DFT results

HSEsol gives klockmannite CuSe [P63/mmc] a theoretical energy gap of 0.00 eV.
DD-r2SCANH with spin-orbit coupling gives Na2Zn3(SeO3)4 [C2/c] (on the r2SCAN structure) a theoretical energy gap of 6.72 eV.
HSE06 gives Mg4Mn5Te3O18 [C2/c] a theoretical energy gap of 2.62 eV.
r2SCAN predicts that CaCo₂Ga₉ [#191] has a theoretical energy gap of 0.00 eV.